Calculated properties

formula & symmetry & method & result \\
\hline
ordered BaSe0.25S0.75 & No. 65 & r2SCAN + spin-orbit coupling & valence spin splitting 0.00 meV; valence spin splitting coefficient α 0.00 eV Å; conduction spin splitting 0.00 meV; conduction spin splitting coefficient α 0.00 eV Å \\
Ag3Co(NH3)2(CN)6 & C2/c & r2SCAN + spin-orbit coupling & valence spin splitting 0.00 meV; valence spin splitting coefficient α 0.00 eV Å; conduction spin splitting 0.00 meV; conduction spin splitting coefficient α 0.00 eV Å \\
SrSe4Br6 & No. 2 & r2SCAN + spin-orbit coupling & valence spin splitting 0.00 meV; valence spin splitting coefficient α 0.00 eV Å; conduction spin splitting 0.00 meV; conduction spin splitting coefficient α 0.00 eV Å \\
PbSbO2Br & No. 63 & r2SCAN + spin-orbit coupling & valence spin splitting 0.00 meV; valence spin splitting coefficient α 0.00 eV Å; conduction spin splitting 0.00 meV; conduction spin splitting coefficient α 0.00 eV Å \\
VSO4F3 & No. 60 & r2SCAN + spin-orbit coupling & valence spin splitting 0.00 meV; valence spin splitting coefficient α 0.00 eV Å; conduction spin splitting 0.00 meV; conduction spin splitting coefficient α 0.00 eV Å \\
(C6H6O2)(C10H2N4) & No. 2 & r2SCAN + spin-orbit coupling & valence spin splitting 0.00 meV; valence spin splitting coefficient α 0.00 eV Å; conduction spin splitting 0.00 meV; conduction spin splitting coefficient α 0.00 eV Å \\
C6H20Cl4N4 & C2/m & r2SCAN + spin-orbit coupling & valence spin splitting 0.00 meV; valence spin splitting coefficient α 0.00 eV Å; conduction spin splitting 0.00 meV; conduction spin splitting coefficient α 0.00 eV Å \\
GaO3H3 & No. 148 & r2SCAN + spin-orbit coupling & valence spin splitting 0.00 meV; valence spin splitting coefficient α 0.00 eV Å; conduction spin splitting 0.00 meV; conduction spin splitting coefficient α 0.00 eV Å \\
Tl4FrF5 & No. 12 & r2SCAN + spin-orbit coupling & valence spin splitting 0.00 meV; valence spin splitting coefficient α 0.00 eV Å; conduction spin splitting 0.00 meV; conduction spin splitting coefficient α 0.00 eV Å \\
CuAs3O8 & No. 12 & r2SCAN + spin-orbit coupling & valence spin splitting 0.00 meV; valence spin splitting coefficient α 0.00 eV Å; conduction spin splitting 0.00 meV; conduction spin splitting coefficient α 0.00 eV Å \\
AuSnPSe3 & P-1 & r2SCAN + spin-orbit coupling & valence spin splitting 0.00 meV; valence spin splitting coefficient α 0.00 eV Å; conduction spin splitting 0.00 meV; conduction spin splitting coefficient α 0.00 eV Å \\
LiNO2·H2O & P21/c & r2SCAN + spin-orbit coupling & valence spin splitting 0.00 meV; valence spin splitting coefficient α 0.00 eV Å; conduction spin splitting 0.00 meV; conduction spin splitting coefficient α 0.00 eV Å \\
WBa3N4 & No. 62 & r2SCAN + spin-orbit coupling & valence spin splitting 0.00 meV; valence spin splitting coefficient α 0.00 eV Å; conduction spin splitting 0.00 meV; conduction spin splitting coefficient α 0.00 eV Å \\
InKS2 & No. 15 & r2SCAN + spin-orbit coupling & valence spin splitting 0.00 meV; valence spin splitting coefficient α 0.00 eV Å; conduction spin splitting 0.00 meV; conduction spin splitting coefficient α 0.00 eV Å \\
Ba3Te4O11 & No. 2 & r2SCAN + spin-orbit coupling & valence spin splitting 0.00 meV; valence spin splitting coefficient α 0.00 eV Å; conduction spin splitting 0.00 meV; conduction spin splitting coefficient α 0.00 eV Å \\
C16H16N2OS & No. 2 & r2SCAN + spin-orbit coupling & valence spin splitting 0.00 meV; valence spin splitting coefficient α 0.00 eV Å; conduction spin splitting 0.00 meV; conduction spin splitting coefficient α 0.00 eV Å \\
Cs3Pb2I2Cl5 & I4/mmm & r2SCAN + spin-orbit coupling & valence spin splitting 0.00 meV; valence spin splitting coefficient α 0.00 eV Å; conduction spin splitting 0.00 meV; conduction spin splitting coefficient α 0.00 eV Å \\
alpha-lanthanum sulfide & - & r2SCAN + spin-orbit coupling & valence spin splitting 0.00 meV; valence spin splitting coefficient α 0.00 eV Å; conduction spin splitting 0.00 meV; conduction spin splitting coefficient α 0.00 eV Å \\
C15H16FeO2 & No. 4 & r2SCAN + spin-orbit coupling & valence spin splitting 7 meV; conduction spin splitting 17 meV; conduction spin splitting coefficient α 0.09 eV Å \\
ordered Mg0.5Zn0.5O & No. 156 & r2SCAN + spin-orbit coupling & valence spin splitting 0.00 meV; conduction spin splitting 0.00 meV \\
ReRb3H8 & No. 121 & r2SCAN + spin-orbit coupling & valence spin splitting 2 meV; conduction spin splitting 0.00 meV \\
lithium hexatitanate (Li2Ti6O13) & No. 12 & r2SCAN + spin-orbit coupling & valence spin splitting 0.00 meV; valence spin splitting coefficient α 0.00 eV Å; conduction spin splitting 0.00 meV; conduction spin splitting coefficient α 0.00 eV Å \\
LaCaBaSbO6 & No. 2 & r2SCAN + spin-orbit coupling & valence spin splitting 0.00 meV; valence spin splitting coefficient α 0.00 eV Å; conduction spin splitting 0.00 meV; conduction spin splitting coefficient α 0.00 eV Å \\
Lu2CaO4 & No. 62 & r2SCAN + spin-orbit coupling & valence spin splitting 0.00 meV; valence spin splitting coefficient α 0.00 eV Å; conduction spin splitting 0.00 meV; conduction spin splitting coefficient α 0.00 eV Å \\